Computed values

Q: What does r2SCAN+U give for triclinic Na₃BiCo₂W₂O₁₂ (space group P1)?
A: The theoretical least direct gap is 1.72 eV.